First-principles data

We ran DFT-PBEsol on ZrCoZn5 in P4/mmm and found that its unit cell volume (Z = 1) is 107.2 Å³.
When Ba10Bi4O3 in I4/mmm is calculated with r²SCAN+rVV10, the unit cell volume is 1153 Å³ and the number of atoms in the cell is 34.
We ran SevenNet-l3i5 (machine-learned potential) on Co2InMg in Fm-3m and found that its unit cell volume is 232.9 Å³ and its number of atoms in the cell is 16.
We ran PBE+U on alpha-Fe2O3 in R-3c and found that its unit cell volume (hexagonal axes) is 313.5 Å³ and its number of formula units Z is 6.
We ran DFT-r2SCAN on Pt3W in P63/mmc and found that its unit cell volume is 122.2 Å³ and its number of formula units Z is 2.
We ran DFT-PBEsol on BaCd in Pm-3m and found that its unit cell volume (Z = 1) is 71.31 Å³.
When BaClHO in P63mc is calculated with r²SCAN+rVV10, the unit cell volume is 172.6 Å³ and the number of formula units Z is 2.
We ran DFT-PBEsol on tetragonal Mo5Si3 and found that its unit cell volume (32 atoms) is 449.2 Å³.
When W2MoSi6 in C222 is calculated with rev-vdW-DF2, the unit cell volume is 243.7 Å³ and the number of atoms in the cell is 18.
We ran rSCAN on AgNaPo in P4/nmm and found that its unit cell volume (Z = 2) is 164.7 Å³ and its volume per atom is 27.44 Å³.
When As3Ga5N2 in R3m is calculated with DFT-PBEsol, the unit cell volume (hexagonal axes, Z = 3) is 535.6 Å³ and the volume per atom is 17.85 Å³.
When AlMoRh2 in P4/mmm is calculated with PET-OMAD-S (machine-learned potential), the unit cell volume (Z = 1) is 54.76 Å³.
We ran r²SCAN+rVV10 on TlGaCl4 in I-42m and found that its unit cell volume is 366.6 Å³, its number of atoms in the cell is 12 and its volume per atom is 30.55 Å³.
When Cu2Mg3O5 in Immm is calculated with DFT-PBEsol, the unit cell volume is 199.5 Å³, the number of formula units Z is 2 and the volume per atom is 9.974 Å³.
We ran r²SCAN+rVV10 on famatinite Cu3S4Sb in I-42m and found that its unit cell volume (16 atoms) is 305.6 Å³.
When Al5As4Sb in R3m is calculated with HISS+SOC, the unit cell volume (hexagonal axes) is 715.7 Å³, the number of formula units Z is 3 and the volume per atom is 23.86 Å³.
When Ge2Mn6Mo3Ti in P3m1 is calculated with DFT-r2SCAN, the unit cell volume is 162.7 Å³ and the number of formula units Z is 1.
When CdO4Se in Pmn21 is calculated with DFT-r2SCAN, the unit cell volume is 163.4 Å³, the number of atoms in the cell is 12 and the volume per atom is 13.61 Å³.
When AgPd3Sr3 in Cmcm is calculated with DFT-r2SCAN, the unit cell volume (28 atoms) is 711.8 Å³.
We ran PET-OMat-S+D3(BJ) (machine-learned potential) on Xe in Im-3m and found that its unit cell volume (2 atoms) is 127.4 Å³.
We ran DFT-r2SCAN on Cs2H3Rb in P-3m1 and found that its unit cell volume is 157.4 Å³, its number of formula units Z is 1 and its volume per atom is 26.23 Å³.
When KSe in P-6m2 is calculated with DFT-PBEsol, the unit cell volume is 132.8 Å³ and the number of atoms in the cell is 4.
We ran DFT-r2SCAN on CdPb2Rh2 in P4/mbm and found that its unit cell volume is 197.7 Å³, its number of atoms in the cell is 10 and its volume per atom is 19.77 Å³.
We ran rVV10 on PoTe3Se8 in C2 and found that its unit cell volume (Z = 2) is 705.5 Å³.
When As2Ga3P in P63mc is calculated with revPBE, the unit cell volume is 282.0 Å³ and the number of atoms in the cell is 12.
When O6Sc2SiSr in Cmc21 is calculated with DFT-r2SCAN, the unit cell volume is 510.4 Å³ and the number of atoms in the cell is 40.
When N2ThY in R-3m is calculated with DFT-r2SCAN, the unit cell volume (hexagonal axes, Z = 3) is 192.4 Å³.
We ran DFT-HSE06 on LiTe2Yb in R-3m and found that its unit cell volume (hexagonal axes, Z = 3) is 331.2 Å³.
When Ca3MoO5 in C2/c is calculated with DFT-r2SCAN, the unit cell volume is 468.7 Å³, the number of formula units Z is 4 and the volume per atom is 13.02 Å³.
When CsCuPdSe5 in P21/m is calculated with r²SCAN+rVV10, the unit cell volume is 421.6 Å³ and the number of formula units Z is 2.
When Al4Cu4Mo3V in I4mm is calculated with DFT-PBEsol, the unit cell volume is 328.7 Å³ and the number of atoms in the cell is 24.
When CdTa2O6 in C2/m is calculated with DFT-r2SCAN, the unit cell volume is 241.8 Å³ and the number of atoms in the cell is 18.